compound & symmetry & theory & result & measured \\
\hline
ReAcCaO6 & #149 & DFT-r2SCAN & distance to the convex hull 50 meV atom⁻¹; cohesion energy 6.07 eV/atom; D_calc 6.63 g/cc; formation enthalpy with spin-orbit coupling -2.701 eV/atom & - \\
La2ReO5 & I4/m & DFT-r2SCAN & distance to the convex hull 0.0 meV atom⁻¹; cohesion energy 6.77 eV/atom; D_calc 7.49 g/cc; formation enthalpy with spin-orbit coupling -3.059 eV/atom & - \\
Rb3Fe2Cl9 & P-3m1 & r²SCAN+U+rVV10 & distance to the convex hull 0.0 meV atom⁻¹; D_calc 3.21 g/cc & - \\
PdRb4P2Se8 & #2 & r²SCAN+rVV10 & distance to the convex hull 0.0 meV atom⁻¹; cohesion energy 3.28 eV/atom; D_calc 4.10 g/cc & - \\
Bi2Ba5OTe & #123 & r²SCAN+rVV10 & distance to the convex hull 32 meV atom⁻¹; cohesion energy 4.18 eV/atom; D_calc 5.93 g/cc; formation enthalpy with spin-orbit coupling -1.770 eV/atom & - \\
CoNaS2 & #164 & DFT-r2SCAN & distance to the convex hull 0.0 meV atom⁻¹; cohesion energy 3.77 eV/atom; D_calc 3.76 g/cc & - \\
Na2CoGaO4 & R-3m & r²SCAN+U & distance to the convex hull 14 meV atom⁻¹; D_calc 5.09 g/cc & - \\
YCeAsO2 & #107 & DFT-r2SCAN & distance to the convex hull 55 meV atom⁻¹; cohesion energy 6.31 eV/atom; D_calc 6.26 g/cc & - \\
CrTeBr & #156 & r²SCAN+rVV10 & distance to the convex hull 0.0 meV atom⁻¹; cohesion energy 3.32 eV/atom; D_calc 5.40 g/cc; formation enthalpy with spin-orbit coupling -0.733 eV/atom & - \\
Tl4LiNa3Br8 & #166 & r²SCAN+rVV10 & distance to the convex hull 37 meV atom⁻¹; cohesion energy 2.97 eV/atom; D_calc 5.36 g/cc; formation enthalpy with spin-orbit coupling -1.288 eV/atom & - \\
CoYSrO4 & #107 & r²SCAN+U & distance to the convex hull 54 meV atom⁻¹; D_calc 5.99 g/cc & - \\
InPbSe2Br & #11 & r²SCAN+rVV10 & distance to the convex hull 72 meV atom⁻¹; cohesion energy 3.25 eV/atom; D_calc 6.09 g/cc; formation enthalpy with spin-orbit coupling -0.679 eV/atom & - \\
Pb2CaRb3Cl9 & #164 & r²SCAN+rVV10 & distance to the convex hull 74 meV atom⁻¹; cohesion energy 3.53 eV/atom; D_calc 3.38 g/cc; formation enthalpy with spin-orbit coupling -1.979 eV/atom & - \\
Rb2OSeCl4 & #63 & r²SCAN+rVV10 & distance to the convex hull 20 meV atom⁻¹; cohesion energy 3.04 eV/atom; D_calc 3.04 g/cc & - \\
C8H10CdCl2N4 & Pc & r²SCAN+rVV10 & distance to the convex hull 193 meV atom⁻¹; cohesion energy 4.54 eV/atom; D_calc 2.05 g/cc & - \\
VScMgO4 & #12 & r²SCAN+U & distance to the convex hull 34 meV atom⁻¹; D_calc 3.86 g/cc & - \\
lead chloroplatinate (PbPtCl6) & #166 & r²SCAN+rVV10 & distance to the convex hull 70 meV atom⁻¹; cohesion energy 3.07 eV/atom; D_calc 4.81 g/cc; formation enthalpy with spin-orbit coupling -0.900 eV/atom & - \\
Rb2NpP2O8 & #147 & r²SCAN+U & distance to the convex hull 0.0 meV atom⁻¹; D_calc 4.20 g/cc & - \\
CaGe3Se4 & #6 & r²SCAN+rVV10 & distance to the convex hull 65 meV atom⁻¹; cohesion energy 3.85 eV/atom; D_calc 4.94 g/cc & - \\
PbBi2Fe2TiO9 & Cmm2 & r²SCAN+U & distance to the convex hull 17 meV atom⁻¹; D_calc 7.67 g/cc; formation enthalpy with spin-orbit coupling -1.776 eV/atom & - \\
C15H8ClNO2 & #2 & r²SCAN+rVV10 & distance to the convex hull 280 meV atom⁻¹; cohesion energy 5.53 eV/atom; D_calc 1.65 g/cc & - \\
NaNbO3 & Pnma & DFT-r2SCAN & distance to the convex hull 7 meV atom⁻¹; cohesion energy 5.94 eV/atom; D_calc 4.65 g/cc & NaNbO3 (natroniobite): density = 4.4 g/cm³ (natural mineral, specific gravity) \\
BaAgSbSe3 & P21/m & r²SCAN+rVV10 & distance to the convex hull 39 meV atom⁻¹; cohesion energy 3.66 eV/atom; D_calc 6.05 g/cc; formation enthalpy with spin-orbit coupling -0.942 eV/atom & - \\
lithium trisilicate (Li2Si3O7) & #57 & DFT-r2SCAN & distance to the convex hull 1 meV atom⁻¹; cohesion energy 5.97 eV/atom; D_calc 2.44 g/cc & - \\